Calculated properties

Tl3VSe4 (I-43m), Fe on V's site by r²SCAN+rVV10 with HSE06 band edges (remark: further charges may be stable) -> relaxation energy (electron capture at charge -1) 0.36 eV, mean phonon energy (electron capture at charge -1) 19 meV, emission width at 300 K (electron capture at charge -1) 0.33 eV
AgAuIn2O4 (P-6m2), O_i by r²SCAN with HSE06 band edges (remark: further charges may be stable) -> relaxation energy (hole capture at charge -1) 0.21 eV, classical barrier to nonradiative capture (hole capture at charge -1) 0.10 eV